DFT results

## Fe5Ni6Al in Immm
MACE-MPA-0 (machine-learned potential) results
cell volume: 277.1 Å³
number of formula units Z: 2
volume per atom: 11.55 Å³

## HgCd2Se2S in P3m1
HSE06 hybrid DFT results
volume of the conventional unit cell: 167.8 Å³
number of atoms in the cell: 6

## Zn2CdS2Se in P3m1
DFT-LDA results
unit cell volume (6 atoms): 104.7 Å³

## BaScCuSe3 in P21/m
PET-OMat-S+D3(BJ) (machine-learned potential) results
unit cell volume (12 atoms): 291.7 Å³

## CaAl2Bi2 in R-3m
r2SCAN meta-GGA results
unit-cell volume (hexagonal axes): 455.9 Å³
number of atoms in the cell: 15
volume per atom: 30.40 Å³

## W3Mo6MnCr2 in Imm2
optPBE-vdW results
volume of the conventional unit cell: 358.0 Å³
number of formula units Z: 2

## BaSr2AlO4F in I4/mcm
r2SCAN meta-GGA results
volume of the conventional unit cell: 533.7 Å³
number of atoms in the cell: 36

## AuBiCl4 in C2/m
PET-OMat-S+D3(BJ) (machine-learned potential) results
unit cell volume: 349.8 Å³
number of atoms in the cell: 12

## Ir3S2 in R32
r2SCAN meta-GGA results
unit cell volume (hexagonal axes): 240.2 Å³
number of formula units Z: 3
volume per atom: 16.01 Å³

## Na3(O2)2 in P-4m2
r2SCAN meta-GGA results
unit cell volume (Z = 1): 89.95 Å³
volume per atom: 12.85 Å³

## CoNi in R-3m
rVV10 results
conventional cell volume (hexagonal axes): 66.21 Å³
number of formula units Z: 3
volume per atom: 11.03 Å³

## AuAg4Sn in Pm
DFT (PBEsol) results
unit-cell volume: 106.8 Å³
number of formula units Z: 1

## TiNiZnIn in F-43m
BEEF-vdW results
conventional cell volume: 251.3 Å³
number of formula units Z: 4

## ZrAg2 in I4/mmm
DFT (PBE) results
unit cell volume (6 atoms): 115.3 Å³

## SrSc2IrO6 in P21
r2SCAN meta-GGA results
unit cell volume: 236.0 Å³
number of atoms in the cell: 20
volume per atom: 11.80 Å³

## K4Zn2Sn12Ge9 in P42/mmc
r2SCAN meta-GGA results
cell volume (54 atoms): 1551 Å³